Crystal  Space group  System  Theory  Result
Ba₆O₂Sn  C2/m  -  r2SCAN+rVV10, with independent particles  thin-film extinction coefficient (k) at λ = 193 nm 0.79; Re(ñ) of the film at 193 nm 1.03
CsP₂S₃Se₄Y  C2  -  r2SCAN+rVV10  me* (12° from a*) 0.30 m0; electron mass parallel to the b-axis 0.70 m0; effective mass mn* for electrons 12° away from the c axis 3.3 m0
CrPt₂  I4/mmm  -  r²SCAN  magnetic moment 0.00 μB per atom
GaHfNi₆  P4/mmm  -  r²SCAN  shear modulus μ 89.2 GPa; tensile modulus 233 GPa; Poisson ratio 0.31; crystallographic density Dx 10.6 g/cm3; hydrostatic bulk modulus 202 GPa; universal anisotropy factor AU 0.92
Ni5Cu3Zn3  P1  -  r²SCAN  resistivity × MFP, worst axis 13.3 ×10⁻¹⁶ Ω m²
CIrY  P4₂/mmc  -  r²SCAN  Y-site Vzz 0.47 ×10²¹ V/m²; ηQ(Y) 0.00; C-site Vzz -4.20 ×10²¹ V/m²; ηQ(C) 0.07
Ba₂Se₅Ti  P2₁/c  -  r2SCAN+rVV10  CBM effective mass 5.20 m0
AlCuFeO₄  P2₁  -  r2SCAN+U  B/G 3.72; vl 7.34 km/s; shear wave velocity 3.27 km/s; Debye-averaged speed of sound 3.69 km/s; ΘD 511 K; amorphous limit of the lattice thermal conductivity 1.7 W/mK
C₁₂H₁₆N₂O₄Se  C2  -  r2SCAN+rVV10  dNN(H–N) 1.03 Å; dNN(C–H) 1.08 Å; shortest C–C bond length 1.39 Å; dNN(H–O) 1.60 Å; dNN(O–Se) 1.64 Å
AgMg₃Sc₄  P4/mmm  -  r²SCAN  real part of the relative permittivity at 633 nm -3.0; ε″(633 nm) 16
anorthite (CaAl2Si2O8)  P-1  N on O's site, site 2i at 0.01 0.07 0.33  r2SCAN with HSE06 band edges  zero-phonon line for electron capture in charge state 0 3.41 eV; lattice relaxation energy for electron capture by the 0 charge state 1.42 eV; average phonon energy ⟨ħω⟩ for electron trapping at a defect of charge 0 77 meV; lower bound on the electron–phonon coupling strength (Huang–Rhys S) for electron capture at defect charge 0 18.3; classical CC-diagram barrier to nonradiative electron trapping by a defect of charge 0 0.70 eV; free-to-bound emission peak (radiative electron capture, initial q = 0) 1.99 eV
vertical MoSeS/SnS heterostructure of monolayers  -  -  r2SCAN+rVV10  interlayer adhesion energy 19.8 meV/Å²; interlayer spacing 3.28 Å; interface dipole 0.216 eV
AlBr₃H₆N₂  C2/m  -  HSE  theoretical band-gap energy 4.70 eV
Ru4IrNiAl6  P4mm  neutral Al vacancy (site 5 of 6), 48-atom cell, from the pure elements  PET-OMAD-S (machine-learned potential)  defect formation energy 4.62 eV
Sc4ZnC2Sb  P-6m2  -  r²SCAN  volume-specific absorption cross-section σ_abs/V of a small sphere in H₂O (400–700 nm) 20 μm²/μm³; volume-specific absorption cross-section σ_abs/V of a small sphere in H₂O (700–1350 nm) 6.4 μm²/μm³
Ba₅SrTe₆  C2/m  -  r2SCAN and r2SCAN+rVV10  highest polar longitudinal optical phonon frequency 145 cm⁻¹